Computed values

compound	symmetry	theory	refractive index along the a axis at 589 nm	refractive index along the b axis at 589 nm	refractive index along the c axis at 589 nm
Cs2NaYSb2	Ibam	r²SCAN+rVV10 shifted to the HSE06 gap	2.94	2.95	3.64